DFT results

We ran PET-OMat-S (machine-learned potential) on CaMg2AsSb in P3m1, no. 156 and found that its volume of the conventional unit cell (5 atoms) is 131.5 Å³.
When KSc2SbSe2 in P-3m1, no. 164 is calculated with r²SCAN, the unit cell volume is 156.6 Å³, the number of formula units Z is 1 and the volume per atom is 26.10 Å³.
We ran r²SCAN+rVV10 on Hg4SeS3 in P-43m, no. 215 and found that its conventional cell volume is 211.4 Å³ and its number of formula units Z is 1.
When MgHgSe2 in Cm, no. 8 is calculated with PBEsol, the unit cell volume is 439.3 Å³ and the number of formula units Z is 4.
When HfZrI6 in P31m, no. 157 is calculated with HSE06, the conventional cell volume is 369.1 Å³ and the number of atoms in the cell is 8.
When AuO2 in Fd-3m is calculated with vdW-DF2, the conventional cell volume is 849.6 Å³ and the number of formula units Z is 16.
When PtPdNi2Si2 in P4mm, no. 99 is calculated with HSE06, the unit cell volume (Z = 1) is 74.87 Å³ and the volume per atom is 12.48 Å³.
When Al3GaO6 in Cm, no. 8 is calculated with MACE-MPA-0 (machine-learned potential), the unit cell volume is 200.5 Å³, the number of formula units Z is 2 and the volume per atom is 10.03 Å³.
We ran r²SCAN on CoRh3S8 in R-3, no. 148 and found that its unit-cell volume (hexagonal axes) is 555.1 Å³ and its number of atoms in the cell is 36.
We ran PET-OMat-S+D3(BJ) (machine-learned potential) on Ga8TeSe7 in P3m1, no. 156 and found that its cell volume V (16 atoms) is 402.8 Å³ and its volume per atom is 25.18 Å³.
When Li5NCl2 in P2/m, no. 10 is calculated with MACE-MPA-0 (machine-learned potential), the volume of the conventional unit cell is 226.3 Å³, the number of atoms in the cell is 16 and the volume per atom is 14.14 Å³.
We ran PET-OMat-S (machine-learned potential) on Al3PAsSb in P3m1, no. 156 and found that its volume of the conventional unit cell is 148.1 Å³ and its number of formula units Z is 1.
We ran MS2 on Ba2SmInTe5 in Cmc2_1, no. 36 and found that its cell volume V is 1318 Å³ and its number of formula units Z is 4.
When ZrRu2O7 in P2/c is calculated with r²SCAN+rVV10, the unit cell volume (Z = 8) is 853.6 Å³.
When NbPt6Zn in P4/mmm, no. 123 is calculated with r²SCAN, the volume of the unit cell (8 atoms) is 121.9 Å³.
When Li2Mg9HfW4O24 in R3, no. 146 is calculated with r²SCAN+U, the cell volume V (hexagonal axes, 120 atoms) is 1266 Å³.
When LiAgF6 in R-3, no. 148 is calculated with LDA, the volume of the unit cell (hexagonal axes) is 259.4 Å³, the number of atoms in the cell is 24 and the volume per atom is 10.81 Å³.
We ran MACE-MPA-0 (machine-learned potential) on pyrite-type zinc peroxide and found that its conventional cell volume is 123.2 Å³ and its number of formula units Z is 4.
We ran r²SCAN on gamma-trititanium pentoxide in C2/c, no. 15 and found that its unit cell volume (Z = 4) is 341.8 Å³ and its volume per atom is 10.68 Å³.
We ran WC on tetragonal barium titanate in P4mm, no. 99 and found that its conventional cell volume is 63.64 Å³ and its number of atoms in the cell is 5.
When Ca4Fe4P4CN3 in I4mm is calculated with r²SCAN-L, the volume of the conventional unit cell is 434.1 Å³ and the number of atoms in the cell is 32.
When AgVO3 (silver metavanadate) in Pbcm, no. 57 is calculated with PBE, the cell volume is 282.4 Å³ and the number of formula units Z is 4.
We ran r²SCAN on BaNiC in P21/m and found that its unit cell volume (12 atoms) is 289.7 Å³.
When TiCo3Ni5 in Imm2, no. 44 is calculated with PBEsol, the conventional cell volume is 193.5 Å³ and the number of atoms in the cell is 18.